Within HSE12s, TiPtAg (No. 129) is found to have a volume of the unit cell of 97.65 Å³ and a number of formula units Z of 2. Within r2SCAN, TaRhP (Pnma) is found to have a volume of the unit cell (12 atoms) of 168.8 Å³. MnPd2Li (No. 225) was studied in r2SCAN, where its volume of the unit cell equals 228.2 Å³ and its number of atoms in the cell equals 16. Within r2SCAN, SiSe2O6 (No. 14) is found to have a volume of the unit cell of 236.4 Å³ and a number of formula units Z of 2.